double perovskite Sr2NiMoO6 (space group #87), at 600 K
functional: r²SCAN+U
frequency below which phonons contribute 50% of κ_L in 100 nm grains: 111 cm^-1
frequency below which phonons contribute 90% of κ_L in 100 nm grains: 375 cm^-1

Sc2MgPt3 (space group #123)
functional: r²SCAN
ρλ figure of merit along the worst transport axis: 9.93 ×10⁻¹⁶ Ω m²

YPt3P (space group #107)
functional: r²SCAN
average net Bader charge per Y atom: 1.89 e
average net Bader charge per Pt atom: -0.66 e
average net Bader charge per P atom: 0.10 e

LuNi2B2C (space group I4/mmm)
functional: SCAN+rVV10
density of states within about 0.2 eV of the Fermi energy: 0.494 states/eV per atom